PBEsol gives CsCl-type ZrOs a conventional cell volume (Z = 1) of 34.27 Å³.
Stillinger-Weber (force field) predicts that ordered ZnS0.6Se0.4 (space group R3m) has a unit cell volume (hexagonal axes) of 630.5 Å³ and a number of atoms in the cell of 30.
r²SCAN predicts that LaYGa2O6 (space group C2/c) has a unit cell volume of 571.6 Å³ and a number of atoms in the cell of 40.
mBEEF predicts that Ba2CaSeO6 (space group Fm-3m) has a conventional cell volume (40 atoms) of 564.1 Å³.
r2SCAN+rVV10 predicts that Ba4TiBi4 (space group P-43n) has a volume of the unit cell of 3017 Å³, a number of atoms in the cell of 72 and a volume per atom of 41.90 Å³.
SevenNet-0 (machine-learned potential) predicts that HfZr3VO10 (space group R3m) has a conventional cell volume (hexagonal axes, Z = 3) of 488.5 Å³.
PBE gives PtAgRu3 (space group R3m) a volume of the unit cell (hexagonal axes, Z = 3) of 223.5 Å³.
HSE06 gives AuIrS2 (space group R-3m) a volume of the conventional unit cell (hexagonal axes) of 230.7 Å³ and a number of atoms in the cell of 12.
r²SCAN predicts that HfBi2 (space group I4/mcm) has a cell volume V (12 atoms) of 315.4 Å³.
PBEsol gives GeC (space group R3m) a unit cell volume (hexagonal axes) of 356.1 Å³ and a number of atoms in the cell of 30.
PBE+U predicts that KPbVO4 (space group Pnma) has a unit cell volume (Z = 4) of 484.4 Å³.
SevenNet-l3i5 (machine-learned potential) predicts that Cu4GaGe3 (space group R3) has a unit cell volume (hexagonal axes) of 362.4 Å³, a number of atoms in the cell of 24 and a volume per atom of 15.10 Å³.